## Ta<sub>2</sub>W<sub>3</sub> in C2/m, #12
DFT (PBEsol) results
volume of the unit cell (Z = 2): 163.5 Å³
volume per atom: 16.35 Å³